DFT results

Calculations on V₂O₅ (vanadium pentoxide) (space group P1, #1) with r2SCAN+rVV10 yield an energy above the convex hull of 105 meV per atom, an energy of cohesion of 5.85 eV/atom and a ρ of 3.28 g/cm³. Experiment gives V2O5 (Pmmn) a cohesive energy of 5.56 eV per atom and a density of 3.357 g/cm³.

Calculations on CaTi2O4 (space group I41/a) (double counting: following, bands: r2scan, kelvin: 600) with r2SCAN+DMFT at 600 K, paramagnetic yield a largest long-time local moment (z component, paramagnetic DMFT) of 0.95 μ_B.

With r2SCAN+rVV10, we obtain for Cl1 Cs2 I5 Pa1 (space group I4mm, #107) a magnetic moment per atom of 0.0 μ_B/atom.

Calculations on Hf2TiInN (space group P4/mmm) with r²SCAN yield a hafnium 5d occupation number per atom of 3.0, a centroid of the occupied Hf 5d PDOS (E_F = 0) of -2.72 eV, a titanium 3d occupation number per atom of 2.7, a centroid of the occupied Ti 3d PDOS (E_F = 0) of -2.04 eV, an indium 5s occupation number per atom of 1.1 and a centroid of the occupied In 5s PDOS (E_F = 0) of -7.11 eV.

Calculations on C1 N4 V2 (space group Cmc2₁, #36) with r²SCAN yield a mean atomic volume of 16 Å^3/atom.

Calculations on amorphous Si38H35C27 at 2.136 g/cm³ with r2SCAN+rVV10 (remark: a learned potential made the glass; the alloy has partly unmixed) yield a system pressure of -0.3 GPa.

Calculations on Se6 Ti2 W1 (space group P6̄m2, #187) with r2SCAN+rVV10 yield a ρ of 6.230 g/cm³, an avg. NN distance r_NN of 2.554 angstrom, a unit cell dimension a of 3.418 angstrom, a length of lattice vector c of 19.84 angstrom and a Ti-site bond length averaged over the 6 nearest neighbours of 2.553 angstrom.

Calculations on ordered ZnS₀.₄Se₀.₄Te₀.₂ (space group R3m, #160) with Stillinger-Weber (force field) yield an elastic stiffness c44 of 31.27 GPa, a Poisson's ratio (Voigt–Reuss–Hill average) of 0.324, a polycrystalline longitudinal elastic wave velocity v_l of 5.347 km s⁻¹, an aggregate shear-wave velocity V_S of 2.731 km s⁻¹ and a Debye temperature from elastic constants of 320.2 K.

Calculations on Ba1 Mo2 O14 P3 (space group Cc, #9) with r2SCAN+U shifted to the HSE06 gap yield a n (λ = 589 nm, E at 33° to c) of 1.95, a refractive index at 589 nm for light polarized along b of 2.63 and a n (λ = 589 nm, E at 23° to a) of 3.01.

With r2SCAN+U shifted to the HSE06 gap, we obtain for Sr2CrMoO6 (space group P21/c) a refractive index n for 589 nm light polarised normal to (001) of 1.57, an a-axis refractive index at 589 nm of 2.08 and a refractive index at 589 nm for light polarized along b of 2.10.

Calculations on O8 Pb1 Zr3 (space group I4̄2m, #121) (at 300 K) with r²SCAN yield a cubic anharmonic force as a percentage of the harmonic force at classical thermal displacements of 13, a percentage of the inverse lifetime of heat-carrying phonons due to four-phonon collisions of 20 and a coherence contribution to lattice thermal conductivity in percent of 36.

Calculations on Ga4 Mn1 (space group Im3̄m, #229) (at 300 K) with r²SCAN yield a cutoff frequency for 50% of the phonon heat transport of 71 1/cm and a cutoff frequency for 90% of the phonon heat transport of 199 1/cm.

Calculations on Al3 Ca3 Pd1 (space group C2/m, #12) with r²SCAN (remark: metallic, and in good metals electrons carry most of the heat) yield a bulk/shear modulus ratio of 2.02, a speed of sound (longitudinal) of 5.07 km s⁻¹, a S-wave velocity V_S of 2.77 km s⁻¹, a mean sound velocity v_m of 3.09 km s⁻¹, a Debye temperature T_D of 315 K and a minimum phonon thermal conductivity of 0.69 W/(m·K).

Calculations on O1 Sc3 (space group R3̄c, #167) with MS1 (remark: doubtful: it includes the strain energy of another functional's geometry) yield a ΔH_f of -1.5 eV/atom.

Calculations on Al6 Co7 (space group I4/mmm, #139) with GGA-PBEsol yield a mean atomic volume of 11 Å^3/atom.

With r2SCAN with HSE06 band edges, we obtain for V_O in tetragonal perovskite strontium hafnate (site 4a at 0 0 0.25, in the growth that favours it most) (remark: further charges may be stable; The perfect crystal gains by a distortion that a defect or a carrier set off in another calculation, so it is probably unstable at 0 K, and these numbers are for the undistorted form) a defect formation energy at mid-gap of -1.02 eV.

Calculations on C4H4ClN3 (space group P21/c) with r2SCAN+rVV10 shifted to the HSE06 gap yield a refractive index along a* (λ = 589 nm) of 1.58, a refractive index at 589 nm for light polarized along b of 1.80 and a refractive index for 589 nm light polarised parallel to the c-axis of 2.03.

With r²SCAN, we obtain for the (001) facet of Eu2 H5 (space group I4₁/amd, #141) a surface energy per unit area of 0.7 J m⁻².

With r²SCAN, we obtain for MoO₃ (molybdenum trioxide) (space group R3c, #161) (remark: signs depend on the cell's orientation) a piezo constant e15 of -3.02 C/m², a piezo constant e22 of -2.59 C/m², a piezo constant e31 of -0.27 C/m² and a piezo constant e33 of -1.23 C/m².

With vdW-DF-cx, we obtain for SrAsH (space group R3m) (+1.5% biaxial strain in the (0001) plane) an effective mass of electrons of 0.35 mₑ.

Calculations on K on Sn's site next to Na on Sn's site in α-SnO (space group P4/nmm) with HSE yield a net spin moment at charge -2 of 0 μ_B.

Calculations on chalcopyrite zinc silicon arsenide with r2SCAN50 yield a calculated E_g of 3.8 eV. In the lab, it shows a band gap of 1.7 eV (chalcopyrite, 300 K, direct).

Calculations on Pt1 Ru2 Ta3 (space group Cmmm, #65) with r²SCAN yield a Ta-5d N(E_F) per eV per Ta atom of 0.93, a Ru-4d N(E_F) per eV per Ru atom of 0.60 and a Pt-5d N(E_F) per eV per Pt atom of 0.30.

Calculations on ordered USe₀.₅S₀.₅ (space group R3̄m, #166) with r²SCAN yield a ΔH_f of -1.6 eV/atom.